* MgNb2O6 [Pbcn], Pm on Mg's site: HSE06 (remark: further charges may be stable) zero-phonon line for hole capture in charge state 0 4.40 eV, lattice relaxation energy for hole capture by the 0 charge state 0.96 eV, mean phonon energy of the q → q + 1 hole-capture transition with q = 0 82 meV, lower bound on the Huang–Rhys factor S for hole capture in charge state 0 11.6, ΔEb (classical, nonradiative hole capture, q = 0) 3.10 eV, peak photon energy emitted if hole capture by the 0 charge state is radiative 3.44 eV
* Mg3TiNi2 [Fd-3m]: r²SCAN V/N 16.1 Å^3/atom
* AlTi2V2N3 [P6_3/mmc], (10-10) surface: r²SCAN work function 3.47 eV
* CrZr3S6 [R-3]: r²SCAN density ρ 4.19 g/cm3, ΔE vs. competing phases 6 meV per atom, cohesive energy Ec 5.49 eV/atom, N(EF) 0.28 per eV per atom